Computed values

r2SCAN predicts that LaSrO2 (I41/amd, tetragonal) has a reflectivity difference ΔR between polarisations at λ = 633 nm of 8 points and a color coordinate difference a* − b* of -1.0.

r2SCAN predicts that ZnLi5Si2 (I-42d, tetragonal) has a reflectivity difference ΔR between polarisations at λ = 633 nm of 0 points, an average interband ε_2 from 800 to 2500 nm of 7.3, a volume-normalized absorption cross-section of a small spherical particle in water, averaged over λ = 700–1350 nm of 21.7 μm² per μm³ and a volume-normalized absorption cross-section of a small spherical particle in water, averaged over λ = 400–700 nm of 4.9 μm² per μm³.